Computed values

Task: estimate the r2SCAN meta-GGA result for Cd4BeTe5 (space group I-4).
Answer: lattice thermal conductivity in its best direction at 300 K by the Boltzmann equation in r2SCAN 4.08 W/(m K)

Task: estimate the r2SCAN meta-GGA result for LiYSiO4 (space group P21/c).
Answer: lattice thermal conductivity in its best direction at 300 K by the Boltzmann equation in r2SCAN 8.06 W/(m K)

Q: What does r2SCAN+rVV10 give for In2 S7 Sn1 Sr2 (space group P21/m)?
A: The lattice thermal conductivity in its best direction at 300 K by the Boltzmann equation in r2SCAN is 3.34 W/(m K).

Task: estimate the r2SCAN meta-GGA result for CuMg2GaSe4 (space group I-4) (temperature: 300).
Answer: lattice thermal conductivity in its best direction at 300 K by the Boltzmann equation in r2SCAN 6.60 W/(m K), mean lattice thermal conductivity with one isotope of each element at 300 K by the Boltzmann equation in r2SCAN 6.62 W/(m K), share of the heat-carrying phonons' scattering that is by four-phonon collisions at 300 K by the Boltzmann equation in r2SCAN 15.4 %, free path beyond which half of the heat is carried at 300 K by the Boltzmann equation in r2SCAN 122.8 nm, lattice thermal conductivity along a at 300 K by the Boltzmann equation in r2SCAN 6.60 W/(m K) and lattice thermal conductivity along b at 300 K by the Boltzmann equation in r2SCAN 6.60 W/(m K)

Q: What does r2SCAN+rVV10 give for Cs2CdGeSe4 (space group C2/c) (temperature: 300)?
A: The lattice thermal conductivity in its best direction at 300 K by the Boltzmann equation in r2SCAN is 0.30 W/(m K), the mean lattice thermal conductivity with one isotope of each element at 300 K by the Boltzmann equation in r2SCAN is 0.29 W/(m K), the share of the heat-carrying phonons' scattering that is by four-phonon collisions at 300 K by the Boltzmann equation in r2SCAN is 23.7 %, the free path beyond which half of the heat is carried at 300 K by the Boltzmann equation in r2SCAN is 13.1 nm, the lattice thermal conductivity along a at 300 K by the Boltzmann equation in r2SCAN is 0.30 W/(m K) and the lattice thermal conductivity along b at 300 K by the Boltzmann equation in r2SCAN is 0.29 W/(m K).

Task: estimate the r2SCAN meta-GGA result for Ag2 Ga1 In1 Se2 Te2 (space group C2) (temperature: 300).
Answer: lattice thermal conductivity in its best direction at 300 K by the Boltzmann equation in r2SCAN 0.76 W/(m K), mean lattice thermal conductivity with one isotope of each element at 300 K by the Boltzmann equation in r2SCAN 0.70 W/(m K), share of the heat-carrying phonons' scattering that is by four-phonon collisions at 300 K by the Boltzmann equation in r2SCAN 29.6 %, free path beyond which half of the heat is carried at 300 K by the Boltzmann equation in r2SCAN 17.9 nm, lattice thermal conductivity along a at 300 K by the Boltzmann equation in r2SCAN 0.72 W/(m K) and lattice thermal conductivity along b at 300 K by the Boltzmann equation in r2SCAN 0.63 W/(m K)

Task: estimate the r2SCAN+rVV10 result for Cs3VTe3S (space group Pnma) (temperature: 300).
Answer: lattice thermal conductivity in its best direction at 300 K by the Boltzmann equation in r2SCAN 0.21 W/(m K), mean lattice thermal conductivity with one isotope of each element at 300 K by the Boltzmann equation in r2SCAN 0.20 W/(m K), share of the heat-carrying phonons' scattering that is by four-phonon collisions at 300 K by the Boltzmann equation in r2SCAN 22.0 %, free path beyond which half of the heat is carried at 300 K by the Boltzmann equation in r2SCAN 4.8 nm, lattice thermal conductivity along a at 300 K by the Boltzmann equation in r2SCAN 0.20 W/(m K) and lattice thermal conductivity along b at 300 K by the Boltzmann equation in r2SCAN 0.19 W/(m K)

Q: What does r2SCAN meta-GGA give for O2 Pr1 Rb1 (space group R-3m)?
A: The lattice thermal conductivity in its best direction at 300 K by the Boltzmann equation in r2SCAN is 6.61 W/(m K).

Task: estimate the r2SCAN meta-GGA result for O9 Ta2 Zn4 (space group P-3c1).
Answer: lattice thermal conductivity in its best direction at 300 K by the Boltzmann equation in r2SCAN 3.10 W/(m K)

Task: estimate the r2SCAN meta-GGA result for Al1 Ga3 N4 (space group Pm).
Answer: lattice thermal conductivity in its best direction at 300 K by the Boltzmann equation in r2SCAN 164.84 W/(m K) and rise in the lattice thermal conductivity in r2SCAN at 300 K with one isotope of each element 7.8 %

Task: estimate the r2SCAN meta-GGA result for As1 P1 Si1 Zn1 (space group I212121).
Answer: lattice thermal conductivity in its best direction at 300 K by the Boltzmann equation in r2SCAN 20.73 W/(m K)

Task: estimate the r2SCAN meta-GGA result for La2 Sr1 Te4 (space group I-42d).
Answer: lattice thermal conductivity in its best direction at 300 K by the Boltzmann equation in r2SCAN 1.05 W/(m K)